Simulation summary

1. Mg$_{4}$SnSe$_{5}$ (space group Immm): HSE volume of the unit cell 439.8 Å³, number of formula units Z 2
2. Sr$_{3}$Cr$_{2}$O$_{7}$ (space group I4/mmm): r2SCAN+U volume of the conventional unit cell 588.0 Å³, number of atoms in the cell 48
3. InAlO$_{3}$ (space group R3c): SCAN+rVV10 unit-cell volume (hexagonal axes) 302.7 Å³, number of atoms in the cell 30
4. TlGaGeF$_{6}$ (space group C2): r²SCAN cell volume (18 atoms) 319.1 Å³
5. BN (space group P6$_{3}$/mmc): GFN1-xTB (tight binding) cell volume 36.75 Å³, number of formula units Z 2
6. Y2PCl3 (space group P4/mmm): GGA-PBEsol cell volume 156.6 Å³, number of atoms in the cell 6
7. PdV$_{4}$Se$_{8}$ (space group F-43m): r²SCAN conventional cell volume (Z = 4) 1083 Å³, volume per atom 20.82 Å³
8. U2PH2S (space group P-3m1): r²SCAN unit cell volume (6 atoms) 95.34 Å³
9. Mg$_{4}$ZnO$_{5}$ (space group I4/m): WC unit-cell volume (20 atoms) 191.6 Å³
10. Be$_{4}$Te$_{3}$Se (space group P-43m): PBE+D3(BJ)+SOC unit-cell volume 160.5 Å³, number of formula units Z 1, volume per atom 20.07 Å³
11. LaPdCu2 (space group R3m): optB88-vdW volume of the unit cell (hexagonal axes) 234.9 Å³, number of formula units Z 3
12. LaBrI$_{2}$ (space group P2$_{1}$/m): r²SCAN unit cell volume 299.0 Å³, number of atoms in the cell 8